YAuPb [F-43m] was studied in HSE06, intrinsic part, bands filled at 300 K, where its spin-Hall conductivity (SHC) at the HSE06 level equals 92 ħ/e S/cm and its unconventional spin Hall conductivity (HSE06, spin polarisation along the spin flow) equals 0 ħ/e S/cm.